strontium calcium indium arsenide (SrCaIn4As4) (P-3m1, #164) by Meep, on r²SCAN with the gap of HSE06 -> wire-grid PER at 365 nm 54.5 dB, wire grid polarizer transmission (365 nm) 56 %
intermetallic Mg4CuIn3 (P4/mmm, #123), gap: HSE06, wavelength: 365, period: 100, width: 30, height: 150 by an index that was given by hand (remark: with an index that was given by hand) -> wire-grid PER at 365 nm 21.6 dB, wire grid polarizer transmission (365 nm) 79 %, film refractive index at 365 nm 0.55, extinction coefficient κ of the film at a wavelength of 365 nm 3.21
MgFeGe (P4/nmm) by Meep, on r²SCAN -> wire-grid PER at 365 nm 31.1 dB, wire grid polarizer transmission (365 nm) 65 %
SnGe3Si4 (I-42m, #121), gap: own, wavelength: 365, period: 100, width: 30, height: 150 by Meep, on r²SCAN -> wire-grid PER at 365 nm 48.5 dB, wire grid polarizer transmission (365 nm) 52 %
Ca3Mg2Al4Si4P2 (C2/m, #12) by Meep, on r²SCAN with the gap of HSE06 -> wire-grid PER at 365 nm 65.4 dB
intermetallic FePt5Ga2 (Cmmm, #65) by Meep, on r²SCAN -> wire-grid PER at 365 nm 31.1 dB, wire grid polarizer transmission (365 nm) 68 %
Zr2Fe3Ge (P63/mmc) by Meep, on r²SCAN -> wire-grid PER at 365 nm 29.9 dB, wire grid polarizer transmission (365 nm) 66 %
BaMn2O3 (Immm) by Meep, on r²SCAN with the gap of HSE06 -> wire-grid PER at 365 nm 0.5 dB, wire grid polarizer transmission (365 nm) 95 %
SrBi2SnS5 (P3m1), gap: own, wavelength: 365, period: 100, width: 30, height: 150 by Meep, on r²SCAN -> wire-grid PER at 365 nm 49.3 dB, wire grid polarizer transmission (365 nm) 59 %
wolframite-type MgWO4 (P2/c) by Meep, on r²SCAN with the gap of HSE06 -> wire-grid PER at 365 nm 0.0 dB, wire grid polarizer transmission (365 nm) 96 %